Crystal  Symmetry  Functional  Result
Sr3NaF6  R-3m, no. 166  r2SCAN  photon-energy span of the optically clear window above the lowest-lying plasmon mode 8.68 eV; width of the hyperbolic energy window 1.36 eV; C* value in CIELAB colour space 24; CIE 1976 lightness (L*) 26; a* value 14; CIELAB yellow-blue coordinate b* -20
Sr2ZrReO6  I4/m  r2SCAN  volume per atom 13 A^3/atom
IrRhAg2  P3m1  PBEsol  volume per atom 15 A^3/atom
Ta3NbC2  P3m1  PET-MAD-S 1.6 (machine-learned potential)  isotropic shear modulus μ (Hill approximation) 106.9 GPa; VRH Young's modulus 279.2 GPa; elastic stiffness coefficient c11 413.2 GPa; elastic stiffness coefficient c12 139.0 GPa; elastic stiffness coefficient c13 156.2 GPa; elastic stiffness coefficient c33 432.2 GPa